First-principles data

[DFT-PBE] simple cubic Ge (Pm-3m): unit cell volume (1 atom) = 19.93 Å³, volume per atom = 19.93 Å³
[DFT (r2SCAN)] Rb2ZnGaAs2Br (I-4m2): unit cell volume (Z = 2) = 389.2 Å³, volume per atom = 27.80 Å³